Simulation summary

TiHfSi4 (#38); r²SCAN; unit-cell volume: 182.4 Å³; number of formula units Z: 2
KBiSe2 (R-3m); r²SCAN-L; unit cell volume (hexagonal axes, Z = 3): 364.6 Å³; volume per atom: 30.38 Å³
cubic trisodium bismuthide; PBE+D3(BJ); volume of the unit cell (Z = 4): 434.5 Å³
Y4AuZn2Al (R-3m); GGA-PBEsol; volume of the unit cell (hexagonal axes): 533.6 Å³; number of formula units Z: 3; volume per atom: 22.24 Å³
HgO (P3221); PBE+D3(BJ); cell volume: 101.7 Å³; number of atoms in the cell: 6
Nb6CP5 (#10); GGA-PBEsol; volume of the conventional unit cell: 181.6 Å³; number of atoms in the cell: 12; volume per atom: 15.14 Å³
TlNa3K2O4 (#11); r²SCAN; volume of the conventional unit cell: 332.6 Å³; number of formula units Z: 2
BaMgGa2Al (I-4m2); optPBE-vdW; unit cell volume: 244.3 Å³; number of atoms in the cell: 10
CoY3 (#62); MACE-MPA-0 (machine-learned potential); unit cell volume (16 atoms): 415.2 Å³
Cu3AsS4 (Pmn21); HSE06+D3; conventional cell volume: 281.4 Å³; number of formula units Z: 2
ZnAg2SiS2Te2 (#42); GGA-PBEsol; unit cell volume: 780.9 Å³; number of atoms in the cell: 32
MnFe4 (#139); MEAM (force field); unit-cell volume: 118.3 Å³; number of atoms in the cell: 10
SnHgSe (#67); HSE; conventional cell volume (12 atoms): 335.2 Å³
titanium(IV) sulfide (#136); r²SCAN; unit-cell volume (6 atoms): 117.8 Å³; volume per atom: 19.63 Å³
Rb2ZnGeSe4 (I-42m); r²SCAN; volume of the conventional unit cell: 455.6 Å³; number of formula units Z: 2; volume per atom: 28.47 Å³
MnPb2O4 (#114); r²SCAN; conventional cell volume: 853.4 Å³; number of formula units Z: 8
Tl2In3Cl2Br3 (Cm); optB88-vdW; conventional cell volume: 712.3 Å³; number of formula units Z: 2
Mn2CoPt2Pd3 (Amm2); PET-OMat-S (machine-learned potential); unit cell volume (Z = 2): 233.0 Å³
Sb4O5Br2 (P21/c); r²SCAN; cell volume V (Z = 2): 466.4 Å³; volume per atom: 21.20 Å³
La2Sc2CSb2 (I4/mmm); r²SCAN; unit-cell volume: 348.7 Å³; number of atoms in the cell: 14; volume per atom: 24.91 Å³
InRhFeZr (#216); MACE-MPA-0 (machine-learned potential); cell volume: 268.1 Å³; number of formula units Z: 4
Al3Rh (#194); HSE; unit cell volume (Z = 2): 120.6 Å³; volume per atom: 15.07 Å³
NbTi3Hf2N6 (#164); PET-MAD-S 1.6 (machine-learned potential); unit cell volume: 125.5 Å³; number of formula units Z: 1
Cs2Sb (#62); HSE (remark: it relaxed far from the starting structure); conventional cell volume (Z = 8): 1201 Å³; volume per atom: 50.04 Å³